Computed values

- monoclinic dibarium magnesium disilicate, conduction electrons: r2SCAN+SOC Seebeck coefficient (1e+18 cm⁻³ doping, 300 K) -395 μV K⁻¹, Seebeck coefficient (1e+19 cm⁻³ doping, 300 K) -205 μV K⁻¹, Seebeck coefficient (1e+20 cm⁻³ doping, 300 K) -65 μV K⁻¹
- CaSb2Te4 (R-3m, No. 166), conduction electrons: HSE06+SOC Seebeck coefficient (1e+18 cm⁻³ doping, 300 K) -292 μV K⁻¹, Seebeck coefficient (1e+19 cm⁻³ doping, 300 K) -128 μV K⁻¹, Seebeck coefficient (1e+20 cm⁻³ doping, 300 K) -48 μV K⁻¹
- apatite-type Sr10(PO4)6S, holes: r2SCAN+SOC (remark: The holes are so heavy that they may hop rather than move in bands, which the calculation assumes) Seebeck coefficient (1e+18 cm⁻³ doping, 300 K) 730 μV K⁻¹, Seebeck coefficient (1e+19 cm⁻³ doping, 300 K) 531 μV K⁻¹, Seebeck coefficient (1e+20 cm⁻³ doping, 300 K) 333 μV K⁻¹, Seebeck coefficient (1e+21 cm⁻³ doping, 300 K) 130 μV K⁻¹
- AgAl3As2Te2 (P-4m2, No. 115), holes: HSE06+SOC Seebeck coefficient (1e+18 cm⁻³ doping, 300 K) 637 μV K⁻¹, Seebeck coefficient (1e+19 cm⁻³ doping, 300 K) 442 μV K⁻¹, Seebeck coefficient (1e+20 cm⁻³ doping, 300 K) 260 μV K⁻¹, Seebeck coefficient (1e+21 cm⁻³ doping, 300 K) 79 μV K⁻¹
- ScGaS3 (Pnma, No. 62), conduction electrons: r2SCAN+SOC Seebeck coefficient (1e+18 cm⁻³ doping, 300 K) -626 μV K⁻¹, Seebeck coefficient (1e+19 cm⁻³ doping, 300 K) -428 μV K⁻¹, Seebeck coefficient (1e+20 cm⁻³ doping, 300 K) -237 μV K⁻¹, Seebeck coefficient (1e+21 cm⁻³ doping, 300 K) -86 μV K⁻¹
- cesium beryllium borate fluoride (R32, No. 155), holes: r2SCAN+SOC Seebeck coefficient (1e+18 cm⁻³ doping, 300 K) 717 μV K⁻¹, Seebeck coefficient (1e+19 cm⁻³ doping, 300 K) 519 μV K⁻¹, Seebeck coefficient (1e+20 cm⁻³ doping, 300 K) 322 μV K⁻¹, Seebeck coefficient (1e+21 cm⁻³ doping, 300 K) 132 μV K⁻¹
- Rb2SnO2 (P212121), holes: r2SCAN+SOC Seebeck coefficient (1e+18 cm⁻³ doping, 300 K) 568 μV K⁻¹, Seebeck coefficient (1e+19 cm⁻³ doping, 300 K) 370 μV K⁻¹, Seebeck coefficient (1e+20 cm⁻³ doping, 300 K) 184 μV K⁻¹, Seebeck coefficient (1e+21 cm⁻³ doping, 300 K) 55 μV K⁻¹
- Y4Te2SeS4 (C2/m, No. 12), holes: HSE06+SOC Seebeck coefficient (1e+18 cm⁻³ doping, 300 K) 571 μV K⁻¹, Seebeck coefficient (1e+19 cm⁻³ doping, 300 K) 376 μV K⁻¹, Seebeck coefficient (1e+20 cm⁻³ doping, 300 K) 201 μV K⁻¹, Seebeck coefficient (1e+21 cm⁻³ doping, 300 K) 86 μV K⁻¹
- orthorhombic calcium metaplumbate, conduction electrons: HSE06+SOC Seebeck coefficient (1e+18 cm⁻³ doping, 300 K) -380 μV K⁻¹, Seebeck coefficient (1e+19 cm⁻³ doping, 300 K) -192 μV K⁻¹, Seebeck coefficient (1e+20 cm⁻³ doping, 300 K) -59 μV K⁻¹
- TlErSe2 (R-3m), electrons: r2SCAN+SOC Seebeck coefficient (1e+18 cm⁻³ doping, 300 K) -621 μV K⁻¹, Seebeck coefficient (1e+19 cm⁻³ doping, 300 K) -423 μV K⁻¹, Seebeck coefficient (1e+20 cm⁻³ doping, 300 K) -227 μV K⁻¹, Seebeck coefficient (1e+21 cm⁻³ doping, 300 K) -71 μV K⁻¹
- Sr3W2O9 (R-3c), electrons: HSE06+SOC (remark: The electrons are so heavy that they may hop rather than move in bands, which the calculation assumes) Seebeck coefficient (1e+18 cm⁻³ doping, 300 K) -754 μV K⁻¹, Seebeck coefficient (1e+19 cm⁻³ doping, 300 K) -556 μV K⁻¹, Seebeck coefficient (1e+20 cm⁻³ doping, 300 K) -357 μV K⁻¹, Seebeck coefficient (1e+21 cm⁻³ doping, 300 K) -155 μV K⁻¹
- In3AlO6 (R-3, No. 148), conduction electrons: r2SCAN+SOC Seebeck coefficient (1e+18 cm⁻³ doping, 300 K) -315 μV K⁻¹, Seebeck coefficient (1e+19 cm⁻³ doping, 300 K) -137 μV K⁻¹, Seebeck coefficient (1e+20 cm⁻³ doping, 300 K) -36 μV K⁻¹
- NaNbO3 (R3c), holes: r2SCAN+SOC Seebeck coefficient (1e+18 cm⁻³ doping, 300 K) 820 μV K⁻¹, Seebeck coefficient (1e+19 cm⁻³ doping, 300 K) 622 μV K⁻¹, Seebeck coefficient (1e+20 cm⁻³ doping, 300 K) 424 μV K⁻¹, Seebeck coefficient (1e+21 cm⁻³ doping, 300 K) 226 μV K⁻¹
- CaLa2S2F4 (I4/mmm, No. 139), holes: r2SCAN+SOC Seebeck coefficient (1e+18 cm⁻³ doping, 300 K) 540 μV K⁻¹, Seebeck coefficient (1e+19 cm⁻³ doping, 300 K) 343 μV K⁻¹, Seebeck coefficient (1e+20 cm⁻³ doping, 300 K) 166 μV K⁻¹, Seebeck coefficient (1e+21 cm⁻³ doping, 300 K) 78 μV K⁻¹
- CuBSeS (Cc, No. 9), holes: HSE06+SOC Seebeck coefficient (1e+18 cm⁻³ doping, 300 K) 421 μV K⁻¹, Seebeck coefficient (1e+19 cm⁻³ doping, 300 K) 232 μV K⁻¹, Seebeck coefficient (1e+20 cm⁻³ doping, 300 K) 92 μV K⁻¹, Seebeck coefficient (1e+21 cm⁻³ doping, 300 K) 42 μV K⁻¹
- TiTeSe4 (Imma, No. 74), conduction electrons: r2SCAN+SOC (remark: The undoped crystal's own electrons and holes change the coefficient by 10 μV/K or more up to 10¹⁸ per cm³ at 300 K, up to 10²⁰ at 600 K and up to 10²⁰ at 900 K, and the second set's often at heavier doping and lower temperature too. Those values, of which some even have their sign reversed, hang on the gap, and on giving electrons and holes the same relaxation time. r2SCAN usually makes a gap too narrow. HSE06 gives these bands a gap of 0.45 eV) Seebeck coefficient (1e+18 cm⁻³ doping, 300 K) -332 μV K⁻¹, Seebeck coefficient (1e+19 cm⁻³ doping, 300 K) -336 μV K⁻¹, Seebeck coefficient (1e+20 cm⁻³ doping, 300 K) -171 μV K⁻¹, Seebeck coefficient (1e+21 cm⁻³ doping, 300 K) -71 μV K⁻¹